Simulation summary

According to r2SCAN meta-GGA, Sc2WAlC2 (space group P63/mmc) has a share of sunlight that a flat surface absorbs of 49 %, a plasmonic quality −ε1/ε2 at 633 nm of 0.00, a reflectance at 633 nm of 52 %, a contrast of the reflectance between polarisations at 633 nm of 6 points and a ratio of the second-greatest to the greatest of the three principal plasma energies of 1.